Calculations on BeSnN2 [#33] (at T = 300 K) with r2SCAN yield a third-order force as a percentage of the second-order force for classical thermal displacements of 13, a four-phonon scattering as a percentage of all scattering of heat-carrying phonons of 1 and a percentage of κ_lat carried by phonon coherences of 1.
With r2SCAN, we obtain for Sc4Rh3Ir [#139] a ΔE_f of -1.09 eV per atom.
Calculations on Sn2WO5 [#14] with r2SCAN+rVV10 and r2SCAN yield a Fröhlich coupling constant α for holes of 4.42, a hole polaron binding energy of 231 meV and an average longitudinal optical (LO) phonon energy of 50 meV.
With r2SCAN+rVV10, we obtain for NaInGeSiAs4 [#82] a mean atomic volume of 25.0 Å³/atom.
With r2SCAN+rVV10 with HSE06 band edges, we obtain for In(Cd) in Cu2CdGeTe3S [#8] (in the growth regime where the defect forms most readily) an E_form (E_F at midgap) of 0.31 eV.
Calculations on NiCu6Zn [#123] with r2SCAN yield a single-crystal elastic constant C11 of 266 GPa, a single-crystal elastic constant C12 of 78.5 GPa, a single-crystal elastic constant C13 of 145 GPa, a single-crystal elastic constant C33 of 204 GPa, a single-crystal elastic constant C44 of 93.9 GPa and a single-crystal elastic constant C66 of 27.5 GPa.
Calculations on Rb3InBr6 [#14] with r2SCAN+rVV10 yield a calculated energy gap of 3.39 eV.
Calculations on Pnma MoO3(100) on C2/c VS4(11-1) with r2SCAN+rVV10 with HSE06 band edges yield a VBO (MoO3 − VS4) of -2.74 eV and a CBO (MoO3 − VS4) of -1.10 eV.
With r2SCAN+rVV10, we obtain for TiNbTe4 [#12] a Re(ε) at 633 nm of 4.2 and an Im(ε) at 633 nm of 7.0.
Calculations on Bi2ScO4Cl [P4/mmm] with r2SCAN (remark: has imaginary modes; without LO-TO splitting) yield a highest optical phonon frequency at Γ of 578 1/cm.
Calculations on Rb2TlErF6 [#14] with r2SCAN yield an effective mass of holes in the b direction of 1.7 m_0, an effective mass of holes at 4° to the a-axis of 1.8 m_0 and a hole mass 4° off the ab-plane normal of 2.0 m_0.
Calculations on LiThPt2Ga2 [#164] with r2SCAN yield a spectral width of the hyperbolic regime of 0.00 eV and a mean imaginary part of the interband dielectric function from 800 to 2500 nm of 42.
Calculations on ZnIn2SnP4 [I-42m] with r2SCAN yield a u_rms of P along c at 298 K of 0.090 Å and an rms displacement of P perpendicular to c at 298 K of 0.090 Å.
With r2SCAN, we obtain for NbMnGe [#189] a Re(ε) at 633 nm of 1.1 and an Im(ε) at 633 nm of 20.
Calculations on holes in RhSnTe [#14] with r2SCAN with spin–orbit coupling (remark: The undoped crystal's own electrons and holes change the coefficient by 10 μV/K or more up to 10¹⁸ per cm³ at 300 K, up to 10¹⁹ at 600 K and up to 10²⁰ at 900 K, and the second set's often at heavier doping and lower temperature too. Those values hang on the gap, and on giving electrons and holes the same relaxation time. r2SCAN usually makes a gap too narrow. HSE06 gives these bands a gap of 0.49 eV) yield a thermopower S with 1e+18 carriers/cm³ at 600 K of 74 uV/K, a thermopower S with 1e+19 carriers/cm³ at 600 K of 275 uV/K, a thermopower S with 1e+20 carriers/cm³ at 600 K of 218 uV/K and a thermopower S with 1e+21 carriers/cm³ at 600 K of 92 uV/K.
Calculations on V6GaSi [#38] with r2SCAN yield a mean Bader effective charge Q_B of V of 0.41 e, a mean Bader effective charge Q_B of Ga of -1.07 e and a mean Bader effective charge Q_B of Si of -1.42 e.